First-principles data

Compound	Symmetry	Functional	Remark	Total magnetic moment [μB/formula unit]
Sr2YH7	No. 44	r2SCAN+rVV10	-	0.00
ZrV2Al4	No. 139	r2SCAN	-	0.00
GdZn3O4	P21/m	r2SCAN	the magnetic order is undecided	0.00
Ni5Rh2Ga	P4/mmm	r2SCAN	-	5.11
EuAu2InO4	No. 10	r2SCAN	-	6.0
FeBe	Pm-3m	PBE	-	1.69
ScS2	No. 137	r2SCAN+rVV10	-	0.00
K2MnAuS4	No. 70	r2SCAN+rVV10	-	2.01
LiMnVO4	No. 63	PBE+U	-	0.00
Mn2RuAl3	No. 123	HSE06	another spin order may be lower	7.72
GdTiNbO6	P21/c	r2SCAN+U	-	0.00
Be2FeAlO4	No. 164	r2SCAN+U	the magnetic order is undecided	3.00
VWO5	No. 1	PBEsol	another spin order may be lower	0.81
molybdenum triiodide	No. 12	vdW-DF-cx	-	0.00
BaCoHfO4	No. 107	PBEsol	another spin order may be lower	1.44
TiVO4	No. 109	r2SCAN-L	-	1.00
Fe3Ni5	P2/m	PBEsol	another spin order may be lower	10.90
Co2NiCu	No. 156	PBEsol	another spin order may be lower	3.73
TiIr7	No. 225	r2SCAN	-	0.00
NaCuUTe3	No. 63	r2SCAN+rVV10	-	0.00
MnIr5	No. 65	r2SCAN+SOC	-	2.32
ScTiAg	No. 129	r2SCAN	-	0.00
ZrRhAs	No. 62	r2SCAN	-	0.00
Cr3WO6	No. 146	r2SCAN+U	-	0.00
PdPt2Ni4	No. 12	HSE06	another spin order may be lower	4.38
Cs2Bi4O11	No. 12	r2SCAN	-	0.00
BiPd2O4	No. 2	r2SCAN	-	0.00
santarosaite (copper metaborate)	-	PBE+D3	in its own antiferromagnetic order	0.00
RhSbTe	Pca21	r2SCAN	-	0.00
Ca2YCr3O8	No. 123	PBE+U	-	0.00
NaHSe	Pmc21	r2SCAN	-	0.00
VSiF7	No. 15	r2SCAN+U	the magnetic order is undecided	2.00